When TeSO6 (R-3) is calculated with GGA-PBEsol, the cell volume V (hexagonal axes) is 230.2 Å³ and the number of atoms in the cell is 24. When Cs2RbMnF6 (I4/m) is calculated with r2SCAN+U, the cell volume V is 392.4 Å³, the number of atoms in the cell is 20 and the volume per atom is 19.62 Å³. We ran r²SCAN on BaZrN2 (I-42d) and found that its volume of the conventional unit cell is 310.9 Å³, its number of atoms in the cell is 16 and its volume per atom is 19.43 Å³. When hexagonal Hf₅Ge₃ (P6₃/mcm) is calculated with r²SCAN, the cell volume (16 atoms) is 303.4 Å³ and the volume per atom is 18.96 Å³. When rhombohedral MoNi₂Si₃ (R3m) is calculated with HSE, the unit cell volume (hexagonal axes, 18 atoms) is 242.9 Å³ and the volume per atom is 13.50 Å³. When C5H12Cl2N4OZn (P-1) is calculated with rVV10, the unit cell volume is 515.9 Å³ and the number of atoms in the cell is 50. We ran GFN1-xTB (tight binding) on orthorhombic Pb₃SnTe₄ (Cmmm) and found that its volume of the unit cell (16 atoms) is 462.5 Å³ and its volume per atom is 28.91 Å³. When Pt is calculated with rev-vdW-DF2, the unit cell volume (4 atoms) is 61.91 Å³. We ran PET-MAD-S 1.6 (machine-learned potential) on trigonal Hg₆SSe₄Te (P3m1) and found that its unit cell volume is 361.0 Å³ and its number of formula units Z is 1. When InNb2CS2 (P-3m1) is calculated with r2SCAN+rVV10, the volume of the conventional unit cell (Z = 2) is 211.8 Å³. We ran GGA-PBE on MgZnO2 (P4/mmm) and found that its volume of the unit cell is 39.65 Å³ and its number of formula units Z is 1. We ran r2SCAN+rVV10 on monoclinic PbSnSTe (Cm) and found that its cell volume V is 469.7 Å³, its number of atoms in the cell is 16 and its volume per atom is 29.36 Å³. We ran r2SCAN+rVV10 on tetragonal SrRhCoAs₂ (I4̄m2) and found that its volume of the conventional unit cell is 187.1 Å³ and its number of atoms in the cell is 10. We ran rVV10 on orthorhombic WReTeSe₃ (Pmn2₁) and found that its unit cell volume is 271.7 Å³, its number of formula units Z is 2 and its volume per atom is 22.64 Å³. We ran vdW-DF2 on rhombohedral Na₂CdSnCl₆ (R3) and found that its unit-cell volume (hexagonal axes, 30 atoms) is 829.7 Å³ and its volume per atom is 27.66 Å³. When orthorhombic AuGaBi (Cmce) is calculated with r²SCAN, the cell volume V (24 atoms) is 560.9 Å³ and the volume per atom is 23.37 Å³. When trigonal Sr₃ZrTi₂O₉ (P3̄m1) is calculated with WC, the unit-cell volume (15 atoms) is 188.6 Å³ and the volume per atom is 12.57 Å³. We ran rSCAN on tetragonal Mg₂Hg₃S₅ (I4̄m2) and found that its unit cell volume is 491.5 Å³, its number of formula units Z is 2 and its volume per atom is 24.58 Å³. When hexagonal Nd₃Ni₁₃B₂ (P6/mmm) is calculated with r2SCAN+rVV10, the conventional cell volume is 231.3 Å³ and the number of formula units Z is 1. We ran LAK on cubic BaSrHfTiO₆ (F4̄3m) and found that its cell volume V is 541.4 Å³ and its number of formula units Z is 4. We ran MACE-MPA-0 (machine-learned potential) on rhombohedral LuCuO₂ (R3̄m) and found that its cell volume (hexagonal axes, 12 atoms) is 176.1 Å³. We ran GGA-PBEsol on monoclinic K₂PdZn₂Cl₈ (C2/m) and found that its volume of the unit cell is 733.9 Å³ and its number of formula units Z is 2. When orthorhombic PbTiO₃ (Amm2) is calculated with GGA-PBE, the volume of the conventional unit cell is 130.8 Å³ and the number of atoms in the cell is 10. We ran r2SCAN+SOC on orthorhombic In₂Al₂NSb₃ (Pmm2) and found that its unit cell volume is 206.5 Å³ and its number of formula units Z is 1. When WC-type TaAs is calculated with optB88-vdW, the unit cell volume (2 atoms) is 35.60 Å³. We ran GGA-PBE on trigonal In₂GaSb₃ (P3m1) and found that its conventional cell volume is 206.2 Å³ and its number of formula units Z is 1. We ran r²SCAN on monoclinic HfZrCrN₃ (C2) and found that its unit-cell volume is 132.9 Å³ and its number of formula units Z is 2. We ran HSE on monoclinic LuAsO₄ (P2/c) and found that its conventional cell volume is 132.1 Å³ and its number of formula units Z is 2. We ran rVV10 on AlGeTe3 (P-31m) and found that its unit cell volume is 308.2 Å³, its number of atoms in the cell is 10 and its volume per atom is 30.82 Å³. When orthorhombic CsK₃O(NO₂)₂ (Immm) is calculated with r²SCAN, the unit cell volume is 460.2 Å³ and the number of formula units Z is 2. When tetragonal Pd₂Si (I4/mmm) is calculated with GGA-PBE, the unit-cell volume (6 atoms) is 94.09 Å³ and the volume per atom is 15.68 Å³. We ran r2SCAN+rVV10 on cubic Sb₂Te₃ (I4̄3d) and found that its unit cell volume is 1627 Å³ and its number of formula units Z is 8.